DFT results

Task: estimate the r2SCAN meta-GGA result for BaZr$_{4}$S$_{8}$ [R$\bar{3}$m].
Answer: modulus of elasticity in shear 26 GPa and Young modulus 64 GPa

Q: What does r2SCAN meta-GGA give for cesium superoxide (CsO$_{2}$) [C2/m]?
A: The modulus of elasticity in shear is 8 GPa and the Young modulus is 22 GPa.

Task: estimate the r2SCAN+rVV10 result for C4H14O6P2Sn [P21/c].
Answer: modulus of elasticity in shear 8.9 GPa, Young modulus 21.8 GPa, Poisson ratio 0.23, ρ$_{calc}$ 2.18 g/cm^3, bulk modulus 11.6 GPa and universal anisotropy index (5G_V/G$_{R}$ + K$_{V}$/K$_{R}$ − 6) 1.5

Task: estimate the r2SCAN meta-GGA result for Be3(AsO4)2·2H2O [C2/c].
Answer: modulus of elasticity in shear 33.5 GPa, Young modulus 81.1 GPa, Poisson ratio 0.21, ρ$_{calc}$ 3.02 g/cm^3, bulk modulus 40.8 GPa and universal anisotropy index (5G_V/G$_{R}$ + K$_{V}$/K$_{R}$ − 6) 1.7

Q: What does r2SCAN meta-GGA give for Mg$_{5}$NbRh$_{6}$ [Cmmm]?
A: The modulus of elasticity in shear is 71.9 GPa, the Young modulus is 185 GPa, the Poisson ratio is 0.28, the ρ$_{calc}$ is 7.72 g/cm^3, the bulk modulus is 142 GPa and the universal anisotropy index (5G_V/G$_{R}$ + K$_{V}$/K$_{R}$ − 6) is 0.07.

Q: What does r2SCAN+rVV10 give for P$_{3}$O$_{7}$ [Pnma]?
A: The modulus of elasticity in shear is 29 GPa and the Young modulus is 72 GPa.

Task: estimate the r2SCAN meta-GGA result for Ni$_{3}$Sn$_{2}$ [R$\bar{3}$m].
Answer: modulus of elasticity in shear 58.8 GPa, Young modulus 153 GPa, Poisson ratio 0.31, ρ$_{calc}$ 8.93 g/cm^3, bulk modulus 131 GPa and universal anisotropy index (5G_V/G$_{R}$ + K$_{V}$/K$_{R}$ − 6) 0.11

Task: estimate the r2SCAN+U result for o-thulium manganite.
Answer: modulus of elasticity in shear 80 GPa and Young modulus 209 GPa

Task: estimate the r2SCAN+rVV10 result for Cd2SnSiAs4 [I-42m].
Answer: modulus of elasticity in shear 27.5 GPa, Young modulus 72.2 GPa, Poisson ratio 0.31, ρ$_{calc}$ 5.41 g/cm^3, bulk modulus 63.1 GPa and universal anisotropy index (5G_V/G$_{R}$ + K$_{V}$/K$_{R}$ − 6) 0.72

Q: What does r2SCAN+D4 give for BiCdO$_{2}$Cl [P2$_{1}$/m]?
A: The modulus of elasticity in shear is 20 GPa and the Young modulus is 55 GPa.

Q: What does r2SCAN meta-GGA give for SrAg$_{2}$O$_{3}$ [Pmmn]?
A: The modulus of elasticity in shear is 23.6 GPa, the Young modulus is 62.2 GPa, the Poisson ratio is 0.32, the ρ$_{calc}$ is 6.33 g/cm^3, the bulk modulus is 50.6 GPa and the universal anisotropy index (5G_V/G$_{R}$ + K$_{V}$/K$_{R}$ − 6) is 2.2.

Task: estimate the r2SCAN meta-GGA result for Hf$_{2}$ZrN [C222$_{1}$].
Answer: modulus of elasticity in shear 79 GPa and Young modulus 203 GPa

Q: What does r2SCAN meta-GGA give for La5Al2Bi [I4/mcm]?
A: The modulus of elasticity in shear is 18.6 GPa, the Young modulus is 48.7 GPa, the Poisson ratio is 0.31, the ρ$_{calc}$ is 6.15 g/cm^3, the bulk modulus is 42.4 GPa and the universal anisotropy index (5G_V/G$_{R}$ + K$_{V}$/K$_{R}$ − 6) is 1.3.

Q: What does r2SCAN meta-GGA give for La2ZnFeO6 [C2/m]?
A: The modulus of elasticity in shear is 59 GPa and the Young modulus is 158 GPa.

Task: estimate the r2SCAN+U+rVV10 result for Li$_{2}$Ni$_{5}$O$_{6}$ [P$\bar{3}$m1].
Answer: modulus of elasticity in shear 89 GPa and Young modulus 222 GPa

Task: estimate the r2SCAN+U+rVV10 result for nickel sulfate (NiSO$_{4}$) [Cmcm].
Answer: modulus of elasticity in shear 62 GPa and Young modulus 153 GPa

Task: estimate the r2SCAN meta-GGA result for YZn$_{2}$Al [Cmcm].
Answer: modulus of elasticity in shear 36.7 GPa, Young modulus 95.0 GPa, Poisson ratio 0.29, ρ$_{calc}$ 5.31 g/cm^3, bulk modulus 75.9 GPa and universal anisotropy index (5G_V/G$_{R}$ + K$_{V}$/K$_{R}$ − 6) 0.92

Task: estimate the r2SCAN meta-GGA result for BaPt2Cd4 [P42/mnm].
Answer: modulus of elasticity in shear 25.9 GPa, Young modulus 69.8 GPa, Poisson ratio 0.35, ρ$_{calc}$ 10.2 g/cm^3, bulk modulus 76.9 GPa and universal anisotropy index (5G_V/G$_{R}$ + K$_{V}$/K$_{R}$ − 6) 0.11

Task: estimate the r2SCAN meta-GGA result for AgHg$_{2}$GaS$_{4}$ [I$\bar{4}$2m].
Answer: modulus of elasticity in shear 16.8 GPa, Young modulus 46.3 GPa, Poisson ratio 0.38, ρ$_{calc}$ 6.19 g/cm^3, bulk modulus 62.6 GPa and universal anisotropy index (5G_V/G$_{R}$ + K$_{V}$/K$_{R}$ − 6) 1.1

Task: estimate the r2SCAN meta-GGA result for Ti$_{5}$FeSb$_{3}$ [P6$_{3}$/mcm].
Answer: modulus of elasticity in shear 56.9 GPa, Young modulus 148 GPa, Poisson ratio 0.30, ρ$_{calc}$ 6.94 g/cm^3, bulk modulus 122 GPa and universal anisotropy index (5G_V/G$_{R}$ + K$_{V}$/K$_{R}$ − 6) 0.60

Task: estimate the r2SCAN meta-GGA result for Sr$_{3}$Sc$_{2}$O$_{5}$Se [P4/mmm].
Answer: modulus of elasticity in shear 42.9 GPa, Young modulus 111 GPa, Poisson ratio 0.30, ρ$_{calc}$ 4.65 g/cm^3, bulk modulus 85.9 GPa and universal anisotropy index (5G_V/G$_{R}$ + K$_{V}$/K$_{R}$ − 6) 1.0

Q: What does r2SCAN meta-GGA give for Ti$_{3}$Nb$_{2}$Rh$_{2}$ [I4/mmm]?
A: The modulus of elasticity in shear is 56.8 GPa, the Young modulus is 154 GPa, the Poisson ratio is 0.36, the ρ$_{calc}$ is 8.00 g/cm^3, the bulk modulus is 179 GPa and the universal anisotropy index (5G_V/G$_{R}$ + K$_{V}$/K$_{R}$ − 6) is 0.38.

Q: What does r2SCAN+U give for NiTeO$_{4}$ [Imma]?
A: The modulus of elasticity in shear is 50.2 GPa, the Young modulus is 126 GPa, the Poisson ratio is 0.25, the ρ$_{calc}$ is 5.29 g/cm^3, the bulk modulus is 78.3 GPa and the universal anisotropy index (5G_V/G$_{R}$ + K$_{V}$/K$_{R}$ − 6) is 1.4.

Q: What does r2SCAN meta-GGA give for MgCdS$_{2}$ [I$\bar{4}$2d]?
A: The modulus of elasticity in shear is 19.0 GPa, the Young modulus is 51.6 GPa, the Poisson ratio is 0.36, the ρ$_{calc}$ is 3.48 g/cm^3, the bulk modulus is 60.0 GPa and the universal anisotropy index (5G_V/G$_{R}$ + K$_{V}$/K$_{R}$ − 6) is 1.3.

Q: What does r2SCAN meta-GGA give for MnFe$_{2}$Ge$_{3}$ [Cmmm]?
A: The modulus of elasticity in shear is 72.0 GPa, the Young modulus is 176 GPa, the Poisson ratio is 0.22, the ρ$_{calc}$ is 7.23 g/cm^3, the bulk modulus is 106 GPa and the universal anisotropy index (5G_V/G$_{R}$ + K$_{V}$/K$_{R}$ − 6) is 0.38.

Task: estimate the r2SCAN meta-GGA result for MgPd$_{2}$Ag [P4/mmm].
Answer: modulus of elasticity in shear 42.6 GPa, Young modulus 115 GPa, Poisson ratio 0.35, ρ$_{calc}$ 9.06 g/cm^3, bulk modulus 125 GPa and universal anisotropy index (5G_V/G$_{R}$ + K$_{V}$/K$_{R}$ − 6) 2.9

Q: What does r2SCAN meta-GGA give for RbHf$_{6}$N$_{7}$ [P3m1]?
A: The modulus of elasticity in shear is 124 GPa and the Young modulus is 308 GPa.

Q: What does r2SCAN meta-GGA give for LiNbZn$_{6}$ [Fm$\bar{3}$m]?
A: The modulus of elasticity in shear is 45.7 GPa and the Young modulus is 119 GPa.

Q: What does r2SCAN meta-GGA give for Rh$_{4}$Sn$_{3}$Bi [Pm]?
A: The modulus of elasticity in shear is 48.1 GPa, the Young modulus is 128 GPa, the Poisson ratio is 0.33, the ρ$_{calc}$ is 10.6 g/cm^3, the bulk modulus is 121 GPa and the universal anisotropy index (5G_V/G$_{R}$ + K$_{V}$/K$_{R}$ − 6) is 1.8.

Task: estimate the r2SCAN meta-GGA result for La2IrPt [P-3m1].
Answer: modulus of elasticity in shear 27.6 GPa, Young modulus 75.5 GPa, Poisson ratio 0.37, ρ$_{calc}$ 10.7 g/cm^3, bulk modulus 93.6 GPa and universal anisotropy index (5G_V/G$_{R}$ + K$_{V}$/K$_{R}$ − 6) 0.38

Q: What does r2SCAN meta-GGA give for Sc$_{4}$Rh$_{2}$CuGa [R$\bar{3}$m]?
A: The modulus of elasticity in shear is 42.6 GPa, the Young modulus is 114 GPa, the Poisson ratio is 0.34, the ρ$_{calc}$ is 6.25 g/cm^3, the bulk modulus is 118 GPa and the universal anisotropy index (5G_V/G$_{R}$ + K$_{V}$/K$_{R}$ − 6) is 0.26.

Q: What does r2SCAN meta-GGA give for TiCoNiCu [Pmmm]?
A: The modulus of elasticity in shear is 98.6 GPa, the Young modulus is 255 GPa, the Poisson ratio is 0.29, the ρ$_{calc}$ is 8.21 g/cm^3, the bulk modulus is 204 GPa and the universal anisotropy index (5G_V/G$_{R}$ + K$_{V}$/K$_{R}$ − 6) is 0.69.